Formula  Space group  Case  Method  Mean in-plane tensile surface stress [N/m]
(001) Cu3EuO8Pb2Sr2 surface  #123  terminated by half a layer of Cu over PbO  r2SCAN meta-GGA  -1.0
Sc6In2O (scandium indium oxide)  #225  (111) surface, terminated by half a layer of O over Sc3In  r2SCAN meta-GGA  0.1
Rh2CrSn  I4/mmm  (101) surface, ending in half a plane of Cr over Rh  r2SCAN meta-GGA  1.0
Zr3Ru4Sb (zirconium ruthenium antimonide)  #166  (0001) surface, terminated by half a layer of Sb over Ru  r2SCAN meta-GGA  1.0